First-principles data

Y2Co2GeC (Immm)
functional: r2SCAN
unit cell volume: 201.8 Å³
number of formula units Z: 2
volume per atom: 16.82 Å³

fluorite-type platinum dialuminide (Fm-3m)
functional: PBE
unit cell volume (Z = 4): 214.2 Å³

AgInBi (F-43m)
functional: r2SCAN
volume of the unit cell: 322.6 Å³
number of formula units Z: 4

Ba(BF4)2 (R-3m)
functional: r2SCAN
conventional cell volume (hexagonal axes, Z = 3): 419.8 Å³

Hg3Mo8Se16 (R-3m)
functional: r2SCAN+rVV10
unit cell volume (hexagonal axes, Z = 3): 1809 Å³

HfPt2Ni (P4/mmm)
functional: r2SCAN
volume of the unit cell (Z = 1): 60.11 Å³

SrGaGe3 (P2_1/m)
functional: r2SCAN
volume of the unit cell (10 atoms): 239.5 Å³

Ba2CaSeO6 (Fm-3m)
functional: r2SCAN
conventional cell volume (40 atoms): 552.0 Å³